Compound, Space group, Method, Result
Ta2Nb5Au, I4/mmm, r2SCAN, E above hull 48 meV/atom; E_coh per atom 6.47 eV/atom; Fermi-level density of states 0.82 per eV per atom; band-structure Sommerfeld coefficient γ_band 15.36 mJ/(mol K²); volumetric mass density 11.96 g/cm3; formation energy E_f calculated with spin–orbit coupling (SOC) -0.053 eV/atom
AmZn₃As₃, P6₃/mmc, r2SCAN, E above hull 12 meV/atom; E_coh per atom 2.77 eV/atom; Fermi-level density of states 0.45 per eV per atom; band-structure Sommerfeld coefficient γ_band 7.49 mJ/(mol K²); volumetric mass density 7.27 g/cm3; formation energy E_f calculated with spin–orbit coupling (SOC) -0.599 eV/atom
TlLa₅Te₄, I4/m, r2SCAN+rVV10, E above hull 0.0 meV/atom; E_coh per atom 4.96 eV/atom; Fermi-level density of states 0.46 per eV per atom; band-structure Sommerfeld coefficient γ_band 10.9 mJ/(mol K²); volumetric mass density 6.86 g/cm3; formation energy E_f calculated with spin–orbit coupling (SOC) -1.623 eV/atom
Ni₅Pd, Pmmn, r2SCAN, E above hull 36 meV/atom; E_coh per atom 4.53 eV/atom; Fermi-level density of states 1.21 per eV per atom; band-structure Sommerfeld coefficient γ_band 17.10 mJ/(mol K²); volumetric mass density 9.75 g/cm3
NiAgAl2, P4/mmm, r2SCAN, E above hull 76 meV/atom; E_coh per atom 4.02 eV/atom; Fermi-level density of states 0.23 per eV per atom; band-structure Sommerfeld coefficient γ_band 2.20 mJ/(mol K²); volumetric mass density 6.58 g/cm3
SrRh₄P₃, P4/mmm, r2SCAN, E above hull 21 meV/atom; E_coh per atom 5.20 eV/atom; Fermi-level density of states 0.31 per eV per atom; band-structure Sommerfeld coefficient γ_band 5.92 mJ/(mol K²); volumetric mass density 7.39 g/cm3
MoCoGe, Pnma, r2SCAN, E above hull 50 meV/atom; E_coh per atom 4.81 eV/atom; Fermi-level density of states 0.47 per eV per atom; band-structure Sommerfeld coefficient γ_band 3.33 mJ/(mol K²); volumetric mass density 9.49 g/cm3
Mg2AuN, R-3m, r2SCAN, E above hull 97 meV/atom; E_coh per atom 3.57 eV/atom; Fermi-level density of states 0.17 per eV per atom; band-structure Sommerfeld coefficient γ_band 1.60 mJ/(mol K²); volumetric mass density 7.46 g/cm3; formation energy E_f calculated with spin–orbit coupling (SOC) -0.650 eV/atom
LaSc₂Zn₉, R3̄m, r2SCAN, E above hull 10 meV/atom; E_coh per atom 2.47 eV/atom; Fermi-level density of states 0.62 per eV per atom; band-structure Sommerfeld coefficient γ_band 17.5 mJ/(mol K²); volumetric mass density 6.58 g/cm3
FeZn, I4/mmm, r2SCAN, E above hull 18 meV/atom; E_coh per atom 3.07 eV/atom; Fermi-level density of states 0.32 per eV per atom; band-structure Sommerfeld coefficient γ_band 1.50 mJ/(mol K²); volumetric mass density 8.00 g/cm3
Co3NiAlGe3, R3, r2SCAN, E above hull 65 meV/atom; E_coh per atom 4.45 eV/atom; Fermi-level density of states 0.16 per eV per atom; band-structure Sommerfeld coefficient γ_band 2.96 mJ/(mol K²); volumetric mass density 8.33 g/cm3
Ag2Au3Zn8, C2/m, r2SCAN, E above hull 80 meV/atom; E_coh per atom 2.22 eV/atom; Fermi-level density of states 0.23 per eV per atom; band-structure Sommerfeld coefficient γ_band 7.0 mJ/(mol K²); volumetric mass density 10.6 g/cm3; formation energy E_f calculated with spin–orbit coupling (SOC) -0.085 eV/atom